Simulation summary

1. Cu-Ag-Zn compound Cu4AgZn2 (space group Immm): r²SCAN energy above hull 76 meV/atom, cohesive energy 3.05 eV/atom, states at Fermi level 0.28 per eV per atom, unenhanced Sommerfeld coefficient 4.69 mJ/(mol K²), density 8.86 g/cm³